InAl2BAs4 (Amm2) was studied in r2SCAN meta-GGA, where its unit cell volume (16 atoms) equals 349.8 Å³.

Within DFT (PBEsol), Sn₅Se₆ (C2/m) is found to have a cell volume V (22 atoms) of 589.6 Å³ and a volume per atom of 26.80 Å³.

VIrRhCo (Pmmm) was studied in DFT (PBEsol), where its conventional cell volume equals 49.99 Å³ and its number of atoms in the cell equals 4.

TaNbWC₃ (P3m1) was studied in MACE-MPA-0 (machine-learned potential), where its volume of the unit cell (Z = 1) equals 66.24 Å³.

Within PET-OMAD-S (machine-learned potential), rock-salt aluminium phosphide (Fm-3m) is found to have a volume of the conventional unit cell of 127.0 Å³ and a number of atoms in the cell of 8.

Within r2SCAN meta-GGA, Sc₄V₂₃PtGe₂₄ (C2) is found to have a cell volume V (104 atoms) of 1576 Å³.

CuFe₅O₈ (F-43m) was studied in r2SCAN+U, where its volume of the unit cell equals 599.8 Å³ and its number of formula units Z equals 4.

LaYTl₂Te₄ (P2/m) was studied in PET-MAD-S 1.6 (machine-learned potential), where its unit cell volume equals 294.0 Å³, its number of formula units Z equals 1 and its volume per atom equals 36.75 Å³.

B₄P₂AsSb (P3m1) was studied in PBEsol+D3, where its cell volume V equals 107.1 Å³ and its number of formula units Z equals 1.

Ba₂ZnO₂ClBr (I4mm) was studied in GAM, where its unit cell volume equals 322.0 Å³ and its number of atoms in the cell equals 14.

ordered In₀.₂₅Al₀.₅Ga₀.₂₅As₀.₅Sb₀.₅ (Pm) was studied in HSE06 hybrid DFT, where its cell volume equals 218.0 Å³, its number of atoms in the cell equals 8 and its volume per atom equals 27.25 Å³.

Within AM05, Zr2Pd3Ag (P4mm) is found to have a volume of the conventional unit cell (6 atoms) of 102.5 Å³.